Calculated properties

Formula; Symmetry; Case; observed; Functional; Result
rhombohedral TiV₄O₁₂; No. 148; -; -; r²SCAN; "calculated density 2.80 g/cm³; formation energy with respect to competing phases 24 meV/atom; cohesive energy (E_coh) 5.99 eV per atom"
monoclinic LaY₅N₆; No. 12; -; -; r²SCAN; "E_above_hull 35 meV/atom; cohesive energy (E_coh) 6.29 eV per atom; calculated density 6.02 g/cm³"
trigonal Mn₂PdO₆; No. 162; -; -; r2SCAN+U+rVV10; "3d orbital population per Mn atom (occupied states) 4.8; centroid of the occupied Mn 3d PDOS (E_VBM = 0) -3.81 eV; 4d orbital population per Pd atom (occupied states) 7.9; centroid of the occupied Pd 4d PDOS (E_VBM = 0) -3.58 eV; 2p orbital population per O atom (occupied states) 4.8; centroid of the occupied O 2p PDOS (E_VBM = 0) -3.00 eV"
orthorhombic silver aluminum oxide; -; N_O, Wyckoff position 4a at (0.12, 0.17, 0.44), chemical potentials set by the host's decomposition phases; -; r2SCAN with HSE06 band edges; defect formation enthalpy with the Fermi energy at midgap 5.18 eV
rhombohedral Y₆NbO₁₂; No. 148; -; -; HISS; average volume per atom 13.4 Å^3/atom
CuMg14AlO16; Pmmm; at 300 K; -; r²SCAN; "third-order force as a percentage of the second-order force for classical thermal displacements 13; percent of heat-carrying phonon scattering due to four-phonon processes 12"
Ba2RuO6; P21/c; -; -; r²SCAN; "maximum on-site magnetic moment 1.19 Bohr magnetons; saturation magnetisation μ_0M_s 0.26 T; magnitude of the spin polarisation P at the Fermi energy 54 %; lowest energy among non-FM spin configurations, referenced to FM 16 meV per magnetic atom"
Fr2LiGdCl6; Fm-3m; -; -; HSE; calculated VBM–CBM gap 6.15 eV
rhombohedral magnesium thioaluminate; No. 166; at 600 kelvin; -; r2SCAN+rVV10; "lattice thermal conductivity κL of an individual 100 nm crystallite along the a axis 8.4 W/m-K; lattice contribution to the thermal conductivity along b within one grain of size 100 nm 8.4 W/m-K; c-axis lattice thermal conductivity of a single 100 nm grain 0.86 W/m-K"
YbCdP2O7; P-1; -; -; r²SCAN; "5d orbital population per Yb atom (occupied states) 0.8; centroid of the occupied Yb 5d PDOS (EF = 0) -8.18 eV; 4f orbital population per Yb atom (occupied states) 13.7; centroid of the occupied Yb 4f PDOS (EF = 0) -0.26 eV; 4d orbital population per Cd atom (occupied states) 10; centroid of the occupied Cd 4d PDOS (EF = 0) -10.74 eV"
Pm-3m NiAl(110) on Pnma LaScO3(100); -; -; -; r2SCAN+rVV10; "shortest film–substrate distance 1.82 Å; interface dipole potential 1.43 eV"
full-Heusler MnCo₂Si; -; (110)-plane biaxial strain: +4.5%; unstrained MnCo2Si (Heusler, Fm-3m): ordered moment 3.57 μB (for Mn); r²SCAN; "DOS within ~0.2 eV of EF 0.312 states/eV per atom; average Fermi velocity 5.333 10⁵ m/s; spin polarisation near the Fermi level 85.70 %; largest local magnetic moment (spin contribution) 3.246 Bohr magnetons; total energy per atom referenced to zero strain 55.52 meV/atom; average in-plane normal stress (+ tensile, − compressive) 16.26 GPa"
BaPbWO6; P312; -; -; CHGNet 0.3.0+D3(BJ) (machine-learned potential); lowest optical phonon frequency at Γ (imaginary shown as negative) 81.96 cm-1
tetragonal EuGaAl₃; No. 107; -; -; r²SCAN; "Eu-5d N(EF) per eV per Eu atom 0.30; Eu-4f N(EF) per eV per Eu atom 0.27; Ga-4s N(EF) per eV per Ga atom 0.068; Ga-4p N(EF) per eV per Ga atom 0.19; Al-3p N(EF) per eV per Al atom 0.15"
rock salt cadmium selenide; -; As_Se, sublattice concentration 1/27; -; EV93; calculated E_LUMO − E_HOMO 0.000 eV
tetragonal Pb₂F₂ClBr; No. 99; -; -; HLE16; calculated smallest valence-to-conduction band gap at the same k-point 4.417 eV